crystal & symmetry & theory & result \\
\hline
MgCdIn4Se8 & F-43m & DFT (LDA) & volume of the conventional unit cell 1440 Å³; number of atoms in the cell 56 \\
HgPb$_{3}$Se$_{2}$Te$_{2}$ & #160 & GFN1-xTB (tight binding) & volume of the unit cell (hexagonal axes) 652.8 Å³; number of formula units Z 3; volume per atom 27.20 Å³ \\
WZnO$_{4}$ & #88 & DFT-r2SCAN & volume of the unit cell 268.0 Å³; number of atoms in the cell 24; volume per atom 11.17 Å³ \\
In2SbPS6 & Pmn21 & DFT-r2SCAN & cell volume V (20 atoms) 491.5 Å³ \\
SnZrHf$_{2}$O$_{8}$ & #6 & DFT-PBE & cell volume 138.7 Å³; number of formula units Z 1; volume per atom 11.56 Å³ \\
Al$_{4}$GaIn$_{3}$SbAs$_{7}$ & #6 & DFT-PBEsol & cell volume 408.8 Å³; number of formula units Z 1 \\
Mg2NbPd3 & P4/mmm & PET-OMat-S (machine-learned potential) & unit cell volume (6 atoms) 97.31 Å³ \\
pyrite-type Bi$_{2}$Pt & - & DFT-PBEsol & volume of the conventional unit cell 302.8 Å³; number of formula units Z 4; volume per atom 25.23 Å³ \\